We ran r²SCAN on Sc3As (space group Cmcm, No. 63) and found that its states at the Fermi level per eV per atom of its element (Sc 3d) is 0.88, its states at the Fermi level per eV per atom of its element (As 4s) is 0.007 and its states at the Fermi level per eV per atom of its element (As 4p) is 0.074.
When La6AgAl (space group I4/mmm, No. 139) is calculated with r²SCAN, the colour CIELAB (L*) is 87, the colour CIELAB (a*) is -3, the colour CIELAB (b*) is 3 and the colour CIELAB (C*) is 4.
We ran r²SCAN on SrAu5Ga2 (space group Immm, No. 71) and found that its states at the Fermi level is 0.36 per eV per atom.
When C20H14BN (space group P2_1, No. 4) is calculated with r2SCAN+rVV10, the volume is 9.2 Å³/atom.
When MnUSe4 (space group P2/m, No. 10) is calculated with r2SCAN+rVV10, the calculated whole band gap of the insulating spin is 1.60 eV.
When the (10-10) facet of KFeMo2O8 (space group P-3m1, No. 164) (14.8 Å thick) is calculated with r²SCAN (remark: doubtful: two programs disagree under PBEsol), the net magnetic moment is 0.42 μB/atom.
When Mg at the Dy position (Mg(Dy)) in Dy2O3 (space group P-3m1, No. 164) is calculated with r2SCAN with HSE06 band edges (remark: further charges may be stable), the zero phonon line (electron capture at charge 0) is 4.76 eV, the relaxation energy (electron capture at charge 0) is 1.49 eV, the mean phonon energy (electron capture at charge 0) is 46 meV, the classical barrier to nonradiative capture (electron capture at charge 0) is 1.80 eV, the emission peak if radiative (electron capture at charge 0) is 3.28 eV and the emission width at 300 K (electron capture at charge 0) is 0.73 eV.
When Sb on Ge's site in GeSb2Te4 (space group R3m) (in the growth that favours it most) is calculated with r2SCAN+rVV10 with HSE06 band edges, the formation energy with Fermi level in mid gap is 0.30 eV.